{"formula": "MnCoCl3I", "sg": "No. 1", "xc": "DFT (PBEsol)", "remark": "not the ground state", "magnetic moment [μB per atom]": 1.33}
{"formula": "WOCl3", "sg": "P42/mnm", "xc": "r2SCAN+U+rVV10 shifted to the HSE06 gap", "calculated onset above band gap [eV]": 0.67, "onset of direct absorption at 10 per μm [eV]": 2.82, "direct absorption at 589 nm [per μm]": 0.56, "efficiency of an ideal solar cell 0.5 μm thick by direct absorption [%]": 9.7}
{"formula": "CmO(OH)", "sg": "No. 11", "xc": "r2SCAN shifted to the HSE06 gap", "refractive index at 589 nm (perpendicular to the ab plane)": 1.96, "refractive index at 589 nm (along a)": 2.01, "refractive index at 589 nm (along b)": 2.02}
{"formula": "Ba13Sn8Si6As22", "sg": "No. 121", "case": "vacant Si site, crystallographic site 4d, (x, y, z) = (0, 0.5, 0.25)", "xc": "r2SCAN+rVV10 with HSE06 band edges", "remark": "further charges may be stable", "transition level above valence band (+2/+1) [eV]": 0.39, "transition level below conduction band (+2/+1) [eV]": 0.78, "transition level above valence band (+1/-2) [eV]": 0.72, "transition level below conduction band (+1/-2) [eV]": 0.45, "transition level above valence band (-2/-4) [eV]": 0.76, "transition level below conduction band (-2/-4) [eV]": 0.42}
{"formula": "SrTaON2", "sg": "No. 12", "xc": "DFT (r2SCAN)", "quadrupole coupling size (Ta) [MHz]": 1272, "highest NQR line (Ta) [MHz]": 263, "field gradient Vzz (O) [×10²¹ V/m²]": -1.92, "field gradient's asymmetry (O)": 0.05, "quadrupole coupling size (O) [MHz]": 1.19, "highest NQR line (O) [MHz]": 0.357}
{"formula": "ordered LiI0.5Br0.5", "sg": "No. 122", "xc": "DFT (r2SCAN)", "static dielectric constant": 4.9}
{"formula": "ScInC", "sg": "No. 166", "xc": "DFT (PBEsol)", "lowest optical phonon at the zone centre (negative if imaginary) [cm⁻¹]": 65.70}
{"formula": "Na4PbCl6", "sg": "No. 63", "xc": "DFT (r2SCAN)", "mean Bader basin volume (Na) [Å³]": 9.1, "mean Bader basin volume (Pb) [Å³]": 23.8, "mean Bader basin volume (Cl) [Å³]": 33.5}
{"formula": "La3Fe2O10", "sg": "C2/m", "xc": "r2SCAN+U", "remark": "may be too low, without LO-TO splitting", "highest phonon frequency [cm-1]": 653}
{"formula": "HfO2", "sg": "No. 29", "case": "defect pair of a substitutional Al impurity at the Hf site and a vacant O site", "xc": "PBE0", "transition level above valence band (+2/+1) [eV]": 1.04, "transition level above valence band (+1/0) [eV]": 4.50, "transition level above valence band (0/-1) [eV]": 4.81}
{"formula": "La6Ni4RuAl3Sn", "sg": "No. 187", "xc": "DFT (r2SCAN)", "plasma frequency [eV]": 2.15, "rms Fermi velocity [×10⁵ m/s]": 2.13, "resistivity times mean free path [×10⁻¹⁶ Ω m²]": 25.3, "lowest plasma frequency [eV]": 1.66, "highest plasma frequency [eV]": 2.89, "resistivity times mean free path along best axis [×10⁻¹⁶ Ω m²]": 14.3}
{"formula": "Ag8Cr3O12I2", "sg": "No. 176", "xc": "DFT (r2SCAN)", "energy above hull [meV/atom]": 0.0, "cohesive energy [eV/atom]": 3.85, "density [g/cm³]": 6.21, "formation energy with spin-orbit coupling [eV/atom]": -1.043}
{"formula": "MgCd2ZnO4", "sg": "No. 74", "xc": "DFT (r2SCAN)", "bulk over shear modulus": 2.48, "longitudinal sound speed [km/s]": 5.96, "transverse sound speed [km/s]": 3.05, "mean sound speed [km/s]": 3.42, "Debye temperature [K]": 454, "minimum lattice thermal conductivity [W/(m K)]": 1.3}
{"formula": "Sc2Se3", "sg": "C2/m", "case": "Sc vacancy, site 2d at 0 0.5 0.5", "xc": "hybrid DFT (HSE06)", "transition level above valence band (+1/-1) [eV]": 0.29, "transition level below conduction band (+1/-1) [eV]": 1.11, "transition level above valence band (-1/-3) [eV]": 0.43, "transition level below conduction band (-1/-3) [eV]": 0.97}
{"formula": "Zr6C2O", "sg": "No. 58", "xc": "DFT (r2SCAN)", "electrons per atom (filled shells, Zr 4d)": 2.9, "band centre from the Fermi level (filled shells, Zr 4d) [eV]": -1.94, "electrons per atom (filled shells, C 2p)": 3.3, "band centre from the Fermi level (filled shells, C 2p) [eV]": -3.27, "electrons per atom (filled shells, O 2p)": 4.8, "band centre from the Fermi level (filled shells, O 2p) [eV]": -6.88}
{"formula": "ordered Mo1.5W1.5Si", "sg": "No. 155", "case": "+2% equibiaxial strain in (0001)", "xc": "hybrid DFT (HSE06)", "volume [Å³ per atom]": 14.9}
{"formula": "Co3Ga2Ge", "sg": "No. 65", "xc": "DFT (r2SCAN)", "field gradient Vzz (Ga) [×10²¹ V/m²]": 0.95, "field gradient's asymmetry (Ga)": 0.56, "quadrupole coupling size (Ga) [MHz]": 3.93, "highest NQR line (Ga) [MHz]": 2.07, "field gradient Vzz (Ge) [×10²¹ V/m²]": -2.50, "field gradient's asymmetry (Ge)": 0.41}
{"formula": "HfTaCo4", "sg": "No. 216", "xc": "DFT (r2SCAN)", "magnetisation [T]": 0.71, "spin polarisation at Fermi level [%]": 43}
{"formula": "Y2Mo3O12", "sg": "No. 32", "case": "substitutional Ce impurity at the Y site, 4c site (0.01, 0.19, 0), most favorable growth conditions for this defect", "xc": "r2SCAN with HSE06 band edges", "formation energy with Fermi level at valence band top (charge +1) [eV]": -2.53, "formation energy with Fermi level at valence band top (charge 0) [eV]": 0.17, "formation energy with Fermi level at valence band top (charge -1) [eV]": 5.55}
{"formula": "Rb2TcH9", "sg": "No. 189", "xc": "DFT (r2SCAN)", "bulk modulus [GPa]": 17}
{"formula": "MoSe2(0001)/Bi2O3(010) interface", "xc": "r2SCAN+rVV10 with HSE06 band edges", "valence offset (film less substrate) [eV]": 0.392, "conduction offset (film less substrate) [eV]": -1.27}
{"formula": "Ag3PO4", "sg": "No. 15", "case": "electrons as charge carriers", "xc": "r2SCAN with spin–orbit coupling", "remark": "The undoped crystal's own electrons and holes change the coefficient by 10 μV/K or more up to 10¹⁸ per cm³ at 900 K, and the second set's often at heavier doping and lower temperature too. Those values hang on the gap, and on giving electrons and holes the same relaxation time. r2SCAN usually makes a gap too narrow. HSE06 gives these bands a gap of 1.76 eV", "Seebeck coefficient at 900 K (doping 1e+18 per cm³) [μV/K]": -364, "Seebeck coefficient at 900 K (doping 1e+19 per cm³) [μV/K]": -366, "Seebeck coefficient at 900 K (doping 1e+20 per cm³) [μV/K]": -187}
{"formula": "Cs2BaTiSe5", "sg": "No. 19", "xc": "hybrid DFT (HSE06)", "calculated band gap [eV]": 1.48}
{"formula": "3R-CuRhO2", "case": "temperature: 600, bands: hse06, carriers: holes, doping: 19", "xc": "r2SCAN's bands fitted to HSE06's (with spin-orbit coupling)", "band gap of the bands used, in HSE06 with spin-orbit coupling [eV]": 2.29}